Computed values

We ran r2SCAN meta-GGA on the (100) surface of RuO2 [Pa-3] (ending in O over Ru) and found that its work function is 5.21 eV. Experiment gives RuO2 (tetragonal, P42/mnm) a work function of 5.2 eV. When the (201) surface of CuS2 [Pa-3] is calculated with r2SCAN meta-GGA, the work function is 5.36 eV. When the (107) surface plane of BaSr3Bi2O [I4mm] (Bi termination above Sr (out of SrO) and Sr) is calculated with r2SCAN+rVV10, the work function is 3.52 eV. We ran r2SCAN+rVV10 on the (110) surface plane of La4Bi3 [I-43d] (Bi termination above La) and found that its work function is 3.57 eV. When the (219) surface plane of Pd4Cu3Al2 [I4/mmm] is calculated with DFT (PBEsol), the work function is 4.62 eV. When the (10-1) surface of HgSn3SbP [P21/m] (ending in Hg over Sn) is calculated with r2SCAN+rVV10, the work function is 3.99 eV. We ran r2SCAN meta-GGA on the (010) surface plane of Ni5Si [Cmmm] (NiSi termination above 2 Ni) and found that its work function is 4.63 eV. When the (111) surface of LaPt4In [F-43m] (ending in 3 Pt over In) is calculated with r2SCAN meta-GGA, the work function is 4.73 eV. When the (110) surface plane of Zr3TiMo2N6 [C2/m] (8.9 Å slab) is calculated with r2SCAN meta-GGA, the work function is 2.50 eV. We ran r2SCAN+rVV10 on the (10-11) surface plane of CoNi2Al2 [R-3m] (9.1 Å slab) and found that its work function is 4.38 eV. When the (102) surface plane of CaCu4P2 [P2_1/c] is calculated with r2SCAN meta-GGA, the work function is 3.81 eV. We ran r2SCAN meta-GGA on the (11-20) surface plane of Li2IrSi3 [P6_3/mmc] and found that its work function is 4.24 eV. We ran r2SCAN meta-GGA on a (100) film of LaSnO (~10 Å thick, indexed on the ordered crystal's axes) (remark: doubtful) and found that its work function is 2.82 eV. We ran DFT (PBEsol) on the (31-3) surface of η2-CuAl [C2/m] and found that its work function is 4.64 eV. We ran r2SCAN meta-GGA on the (011) surface plane of CrWN2 [Amm2] (2 N termination above W) and found that its work function is 5.22 eV. When the (101) surface of BaAu3Ga4 [P4/mmm] is calculated with r2SCAN meta-GGA, the work function is 3.01 eV. When the (10-11) surface of SrPt5 [P6/mmm] (ending in half a plane of Pt over Pt and Pt) is calculated with r2SCAN meta-GGA, the work function is 4.98 eV. We ran r2SCAN meta-GGA on the (101) surface plane of MnIrSi [Pnma] (MnSi termination above Mn) and found that its work function is 4.33 eV. When the (10-10) surface plane of SrAgGa [P-6m2] (half a plane of Sr termination above Ag) is calculated with r2SCAN meta-GGA, the work function is 2.52 eV. We ran DFT (PBEsol) on the (11-20) surface of Sc4IrCu2In [R-3m] (4.6 Å film) and found that its work function is 3.43 eV. When the (010) surface plane of Au3Sb2 [Pbam] (12.6 Å slab) is calculated with r2SCAN meta-GGA (remark: doubtful), the work function is 4.64 eV. We ran r2SCAN meta-GGA on the (100) surface of Mg3HfRh4 [P4/mmm] (ending in Mg2Rh2 over MgHfRh2) and found that its work function is 4.12 eV. When the (221) surface plane of Ti2AgBe2 [P4/mbm] is calculated with r2SCAN meta-GGA, the work function is 3.90 eV. When the (210) surface of epsilon-Ti2N [P42/mnm] is calculated with r2SCAN meta-GGA, the work function is 3.92 eV. We ran DFT (PBEsol) on the (11-20) surface plane of Nb3PdS6 [R-3] (5.8 Å slab) and found that its work function is 5.30 eV. When the (21-30) surface of Zr5SiSb3 [P63/mcm] is calculated with r2SCAN+rVV10, the work function is 4.01 eV. When the (221) surface plane of Nb3Pd [Pm-3n] is calculated with r2SCAN meta-GGA, the work function is 3.90 eV. When the (111) surface of BaSrAuSi3 [Fmmm] is calculated with r2SCAN meta-GGA, the work function is 2.95 eV. We ran r2SCAN+rVV10 on the (101) surface plane of copper indium selenide (CuInSe2) [P-4m2] (CuIn termination above Se) and found that its work function is 4.34 eV. Measurements on CuInSe2 (chalcopyrite, I-42d) find a work function of 5.2 eV. When the (100) surface plane of Fe6GaAl [P4/mmm] (4 Fe termination above Fe2GaAl) is calculated with r2SCAN meta-GGA, the work function is 4.57 eV. We ran r2SCAN meta-GGA on the (001) surface of La4Ni2Zn3 [P2/m] (ending in half a plane of Zn over Zn) and found that its work function is 3.72 eV. We ran DFT (PBEsol) on the (100) surface plane of SrAg2Zn2 [P4/nmm] (6.7 Å slab) and found that its work function is 3.52 eV.